DFT results

1. AlTi3N4 [Pm-3m]: DFT (r2SCAN) D_calc 5.08 g/cm^3, energy above the lowest-energy combination of other phases 169 meV per atom, cohesive energy per atom 6.30 eV per atom, total density of states (TDOS) at EF 0.37 per eV per atom